DFT results

## BaCrO4 (space group I41/amd)
PET-OMAD-S (machine-learned potential) results
cell volume: 418.8 Å³
number of atoms in the cell: 24

## W2CrMoO12 (space group Amm2)
LDA+U results
cell volume (Z = 2): 419.8 Å³

## AsCdIn<sub>2</sub>P<sub>3</sub>Si (space group #8)
r2SCAN results
cell volume: 385.6 Å³
number of formula units Z: 2

## Fe4TeSO12 (space group Cmmm)
PET-OMat-S (machine-learned potential) results
cell volume: 375.9 Å³
number of atoms in the cell: 36

## La13Nd6O28 (space group R3m)
r2SCAN results
cell volume (hexagonal axes, Z = 3): 2288 Å³

## F<sub>8</sub>MnNa<sub>2</sub>Ti (space group #65)
r²SCAN+U results
cell volume (Z = 2): 324.2 Å³
volume per atom: 13.51 Å³

## GaAlB2N4 (space group P3m1)
PET-MAD-S 1.6 (machine-learned potential) results
cell volume: 134.0 Å³
number of atoms in the cell: 16

## Pd7P2Te (space group I4/mmm)
r2SCAN results
cell volume: 318.6 Å³
number of atoms in the cell: 20

## Ba<sub>2</sub>F<sub>6</sub>Fe (space group #139)
PBEsol results
cell volume: 268.7 Å³
number of formula units Z: 2

## ordered Hf<sub>0.5</sub>Ti<sub>0.5</sub>Si<sub>2</sub> (space group #6)
SevenNet-l3i5 (machine-learned potential) results
cell volume: 91.91 Å³
number of atoms in the cell: 6

## Al<sub>4</sub>AsN<sub>2</sub>P (space group #82)
r2SCAN results
cell volume: 240.6 Å³
number of formula units Z: 2

## InN<sub>4</sub>Sc<sub>2</sub>Y (space group #119)
PBEsol results
cell volume (16 atoms): 197.6 Å³

## ilmenite CdSnO3 (space group R-3)
LDA results
cell volume (hexagonal axes, 30 atoms): 378.9 Å³

## BaSrHfTiO6 (space group Pmmm)
SevenNet-0+D3(BJ) (machine-learned potential) results
cell volume (10 atoms): 133.7 Å³

## HfMgN<sub>2</sub> (space group #156)
r²SCAN+D3(BJ)-ATM results
cell volume: 49.35 Å³
number of formula units Z: 1
volume per atom: 12.34 Å³

## In<sub>2</sub>O<sub>3</sub> (space group #114)
PET-MAD-S 1.6+D3(BJ) (machine-learned potential) results
cell volume (Z = 4): 302.0 Å³

## ordered Si<sub>0.5</sub>Sn<sub>0.5</sub> (space group #24)
PET-OMat-S (machine-learned potential) results
cell volume (16 atoms): 440.9 Å³

## In2GaAlP4 (space group P-4m2)
PET-OMat-S+D3(BJ) (machine-learned potential) results
cell volume: 181.9 Å³
number of formula units Z: 1

## ordered Ga<sub>0.5</sub>In<sub>0.5</sub>P (space group #156)
PBEsol results
cell volume (4 atoms): 90.61 Å³
volume per atom: 22.65 Å³

## AgAtO<sub>2</sub>Sr<sub>2</sub> (space group #166)
r2SCAN results
cell volume (hexagonal axes, Z = 3): 460.1 Å³
volume per atom: 25.56 Å³

## InIr<sub>2</sub>Y<sub>2</sub> (space group #71)
PET-OMAD-S (machine-learned potential) results
cell volume (Z = 2): 209.8 Å³

## B<sub>3</sub>CTa<sub>4</sub> (space group #63)
PBE results
cell volume (Z = 4): 364.5 Å³

## As<sub>3</sub>Rb<sub>5</sub>Sr<sub>2</sub> (space group #139)
PBE results
cell volume: 806.1 Å³
number of atoms in the cell: 20

## BaPb<sub>3</sub>Pt (space group #107)
MACE-MPA-0 (machine-learned potential) results
cell volume: 310.6 Å³
number of formula units Z: 2